DFT results

rev-vdW-DF2 predicts that ordered GeS0.5Te0.5 (R3m) (-0.5% biaxial strain in the (0001) plane) has a unit-cell parameter a of 3.984 Å, a cell length c of 20.66 Å, a density ρ of 5.349 g/cm3, an avg. NN distance r_NN of 2.689 Å, a minimum first-shell distance around Ge of 2.587 Å and a maximum first-shell bond length around germanium of 3.001 Å.